[GFN1-xTB (tight binding)] WZrS4 in P-3m1 (remark: doubtful: it relaxed to a cell whose proportions differ from the given one's by over 8%): unit-cell volume (Z = 2) = 229.0 Å³
[r2SCAN+U] La2CuFeO6 in P21/c: conventional cell volume (Z = 2) = 237.2 Å³
[GGA-PBEsol] PbSi5C3Ge3 in P3m1: cell volume V = 202.4 Å³, number of atoms in the cell = 12
[r2SCAN+rVV10] SnBrF in Pnma: volume of the conventional unit cell (Z = 4) = 276.2 Å³, volume per atom = 23.02 Å³